Simulation summary

With AMSET without the carriers' screening of phonons (r2SCAN's bands fitted to HSE06's, with spin-orbit coupling), we obtain for ordered CdSnAs₀.₅P₁.₅ (space group C2) a share of polar phonons in the pure crystal's scattering of electrons at 300 K of 96 %, a ratio of the best axis's peak power factor with electrons at 300 K by AMSET to the worst axis's at that doping of 1.1, a peak power factor with electrons at 300 K by AMSET along the best axis of 7.7 μW/(cm K²), a conductivity with 10¹⁹ electrons per cm³ at 300 K by AMSET of 1452 S/cm and a mobility with 10¹⁹ electrons per cm³ at 300 K by AMSET of 906 cm²/(V s).